Simulation summary

HSE predicts that BaPtTlSn2 [Imm2] has a cell volume V (Z = 2) of 276.3 Å³.